r2SCAN predicts that the (100) surface of Ca2Pt4Ge3Si (P-4m2) (ending in CaPt2Ge2 over CaPt2GeSi) has an E_vac − E_F of 4.08 eV. r²SCAN+rVV10 with HSE06 band edges predicts that H at an interstitial site in Bi3O2S3 (I4/mmm) (optimal growth conditions for forming the defect) has a midgap formation energy of 0.81 eV. r2SCAN gives B2 RuGa a one-dimensional r.m.s. amplitude of vibration of ruthenium atoms at 0 K of 0.036 Å and a one-dimensional r.m.s. amplitude of vibration of gallium atoms at 0 K of 0.038 Å. HSE06 gives the PtPdNi2(11-20) surface (R3m) (6.7 Å thin film) a magnetic moment per atom of 0.74 Bohr magnetons per atom.